DFT results

Cu8NiIn7Te16 (P-4); r2SCAN; net moment per formula unit: 0.00 μB
LiAlSi2O6 (P1, triclinic); PBE; magnetic moment: 0.00 μB/formula unit
Y4Pt3 (I-43d, cubic); r2SCAN; total spin moment per formula unit: 0.00 μB
MnNiCl6 (P-31m, trigonal); HLE16 (remark: another spin order may be lower); magnetic moment: 5.00 μB per formula unit
GdIr3B4 (P63/m, hexagonal); PBE+U (remark: another spin order may be lower); magnetic moment: 7.0 μB/formula unit
Zn3MnS4 (P3m1); HSEsol; net moment: 0.00 μB per formula unit
Sc2NiSi (Amm2, orthorhombic); PBE; net moment per formula unit: 0.00 μB
InGaS3 (Ama2, orthorhombic); HSE06+D3; net moment: 0.00 μB/formula unit
Bi9VO16 (P4/n, tetragonal); r2SCAN; total spin moment per formula unit: 0.00 μB
Mn2AlO6 (P-31m); HSE06; net moment: 5.00 μB per formula unit
Sc2CoZn (P4/mmm, tetragonal); r2SCAN; magnetic moment per formula unit: 0.00 μB
MnGa2 (P-1, triclinic); r2SCAN; total magnetic moment: 0.00 μB per formula unit